Computed values

r2SCAN+rVV10 gives C$_{20}$H$_{10}$N$_4$O$_2$ [P$\bar{1}$] an electron band mass of 4.90 m_0.
r2SCAN+rVV10 gives a NbAs(001) (I4$_1$md)/Nb$_3$Pt(100) (Pm$\bar{3}$n) junction a shortest film–substrate distance of 2.50 Å.
r²SCAN predicts that the (001) surface of Ga3AlN4 [Pm] (ending in GaN over GaN and AlN, from the bulk band edges) has a surface ionization energy of 6.16 eV.
r2SCAN+U+rVV10 gives CrOBr [Pmmn] a G of 33.5 GPa, a Young's modulus (Y) of 81.8 GPa, a Poisson's ratio σ of 0.22, a ρ$_{calc}$ of 4.71 g/cm^3, a bulk modulus under hydrostatic loading of 33.8 GPa and an A^U of 5.3.
r²SCAN predicts that the (120) surface of triniobium aluminide [P4$_2$/n] has a work function Φ of 4.31 eV.
r2SCAN+SOC gives electrons as charge carriers in K$_2$NaGaAs$_2$ [Ibam] a 600 K Seebeck coefficient when doped to 1e+18 carriers per cubic centimeter of -608 uV/K, a 600 K Seebeck coefficient when doped to 1e+19 carriers per cubic centimeter of -416 uV/K, a 600 K Seebeck coefficient when doped to 1e+20 carriers per cubic centimeter of -254 uV/K and a 600 K Seebeck coefficient when doped to 1e+21 carriers per cubic centimeter of -126 uV/K.
r²SCAN gives Ti$_3$W$_2$Si$_3$O [P6$_3$/mcm] a G of 129 GPa and a Young's modulus (Y) of 325 GPa.
r²SCAN gives Sc2CoRh [P4/mmm] a mean atomic volume of 16.1 Å^3/atom.
PET-MAD-S 1.6 (machine-learned potential) gives Ba$_2$Cu$_3$S$_5$ [Cmmm] ((001) plane strained biaxially by +3%, remaining dimensions unchanged) a strain energy per atom of 21.32 meV/atom and a mean in-plane normal stress in the tension-positive convention of 4.312 GPa.
HSE06+SOC predicts that electrons as charge carriers in Ag$_2$Ga$_2$GeO$_6$ [C2/m] has a 600 K Seebeck coefficient when doped to 1e+18 carriers per cubic centimeter of -469 uV/K, a 600 K Seebeck coefficient when doped to 1e+19 carriers per cubic centimeter of -274 uV/K and a 600 K Seebeck coefficient when doped to 1e+20 carriers per cubic centimeter of -107 uV/K.
r2SCAN+U predicts that Ac$_3$CuMn$_2$O$_9$ [P$\bar{3}$m1] has a mean atomic volume of 12.3 Å^3/atom.
r2SCAN+rVV10 predicts that the (100) surface of trizirconium tetranitride [Pnma] has a surface ionization energy of 5.71 eV.
r²SCAN gives Sc$_2$RuSi$_2$ [C2/m] a single-axis rms displacement u$_{rms}$ (Sc, 0 K) of 0.046 Å, a single-axis rms displacement u$_{rms}$ (Ru, 0 K) of 0.033 Å and a single-axis rms displacement u$_{rms}$ (Si, 0 K) of 0.047 Å.
r²SCAN predicts that the (001) surface of RhPS [Pca2$_1$] (terminated by P over Rh) has a work function Φ of 5.32 eV.
r²SCAN gives the (010) surface of La$_2$MoN$_4$ [P2$_1$/c] (terminated by N over La and LaN$_2$) an isotropic surface stress f (tensile positive) of 0.8 N/m.
r²SCAN predicts that pyrochlore Y2Hf2O7 [Fd-3m] has an Y phonon band center of 146 cm^-1, a Hf phonon band center of 161 cm^-1 and an O phonon band center of 422 cm^-1.
r²SCAN gives Nb$_3$W$_{13}$ [Amm2] a DOS at the Fermi level of 0.38 per eV per atom.
r2SCAN+rVV10 predicts that thallium cadmium triiodide [Pnma] has an energy separation to the next conduction band at the CBM of 0.00 eV, a minimum VB1–VB2 splitting over states near the VBM of 0.00 eV, a minimum eigenvalue of the hole effective-mass tensor of 0.60 m_0, a largest principal effective mass of holes of 3.07 m_0, a magnitude of the exchange splitting of the valence band edge of 0.00 eV and a separation ΔE between the top valence band and the next lower band at the hole band edge of 0.11 eV.
r2SCAN+rVV10 predicts that an Y$_2$BiO$_2$(101) (I4/mmm)/Tm$_2$O$_2$S(01$\bar{1}$1) (P$\bar{3}$m1) junction has a shortest film–substrate distance of 2.16 Å and a dipole potential step across the interface of -0.580 eV.
r²SCAN predicts that Y$_6$Al$_2$SiS$_{14}$ [P3] (evaluated at temperature T = 600 K) has a 50% quantile of the κ$_L$-weighted phonon frequency distribution of 44 cm^-1 and a 90% quantile of the κ$_L$-weighted phonon frequency distribution of 93 cm^-1.
r2SCAN+rVV10 gives CsLaZnTe$_3$ [Cmcm] an electron density-of-states effective mass of 0.87 m_0, an electron effective density of states (Nc) at 300 K of 2.1e+19 cm⁻³, an E$_{CB2}$ − E$_{CB1}$ of 0.16 eV, a hole effective mass m$_h$* of 0.67 m_0, a valence-band density-of-states effective mass of 1.2 m_0 and an effective density of states at the valence band edge at 300 K of 3.3e+19 cm⁻³.
r²SCAN gives Cu8Ge [I4/mmm] (at 10 GPa) a volume change of -5.495 %.
HSE06 predicts that RaAg$_2$SiS$_4$ [I$\bar{4}$2m] (elements: metals) (remark: another defect is cheaper) has a lowest antisite pair formation energy of 2.69 eV.
r2SCAN+rVV10 gives a Zr$_3$GeO$_8$(001) (I$\bar{4}$2m)/BN(100) (F$\bar{4}$3m) junction a work of separation per unit area of 4.59 J m-2, a shortest film–substrate distance of 1.56 Å and a dipole potential step across the interface of -3.52 eV.